Computed values

1. triclinic Rb$_3$LuBr$_4$Cl$_2$ (P$\bar{1}$, no. 2): DFT (LDA) volume of the unit cell (10 atoms) 334.5 Å³